AuOF [R-3], 300 K by r²SCAN → phonon frequency below which 50% of the heat is carried 24 cm^-1, phonon frequency below which 90% of the heat is carried 62 cm^-1
Sn(IO3)4 [P-1] by r2SCAN+rVV10 → Sn-projected ⟨ωph⟩ 200 cm^-1, I-projected ⟨ωph⟩ 196 cm^-1, O-projected ⟨ωph⟩ 413 cm^-1
Ti4NiSi [P4/mcc] by r²SCAN → magnetization M 0.0 μB/atom
CuMg2InS4 [I-42m], Eu_In, under the most favorable growth conditions for the defect by r2SCAN with HSE06 band edges → formation energy in the +1 charge state with the Fermi level at the valence band maximum 1.63 eV, formation energy in the 0 charge state with the Fermi level at the valence band maximum 1.40 eV, formation energy in the -1 charge state with the Fermi level at the valence band maximum 2.98 eV
YV2Ru2 [I4/mmm] by r2SCAN with spin–orbit coupling → orbital magnetic moment of vanadium with spins along c -0.006 Bohr magnetons, m_orb(V) for M ∥ a -0.008 Bohr magnetons
Ag2PbP2O7 [P-1] by r²SCAN → mean Bader atomic volume of silver 18.7 Å3, mean Bader atomic volume of lead 22.4 Å3, mean Bader atomic volume of phosphorus 2.9 Å3, mean Bader atomic volume of oxygen 14.5 Å3
NaCrTiO4 [Imma] by r2SCAN with spin–orbit coupling → MCA constant 0.094 MJ/m³, MAE 0.047 meV per magnetic atom
Ca2CuNSe [P4/mmm] by r2SCAN shifted to the HSE06 gap → computed E_onset − Eg 0.85 eV, photon energy at which the direct absorption coefficient reaches 10 μm⁻¹ 2.88 eV, direct absorption coefficient at 589 nm 0.00 per μm, limiting efficiency of a 0.5-micrometre-thick solar cell based on the direct absorption spectrum 9.0 %
Ca3Rh2P3 [Cmcm] by r²SCAN → average partial charge on calcium by Bader partitioning 1.38 e, average partial charge on rhodium by Bader partitioning -0.52 e, average partial charge on phosphorus by Bader partitioning -1.03 e
In3BP4 [Amm2], on the lattice of Ga3BP4 by PBEsol → DOS near EF (about ±0.2 eV) 0.045 states/eV per atom
NbNi3Se5 [P3m1] by r2SCAN+rVV10 → atomic volume 18 Å^3/atom
Y4SnSb3 [Pm-3m] by r2SCAN+rVV10 → Y 4d contribution to N(EF) in states per eV per Y atom 0.24, Sn 5s contribution to N(EF) in states per eV per Sn atom 0.006, Sn 5p contribution to N(EF) in states per eV per Sn atom 0.82, Sb 5s contribution to N(EF) in states per eV per Sb atom 0.003, Sb 5p contribution to N(EF) in states per eV per Sb atom 0.15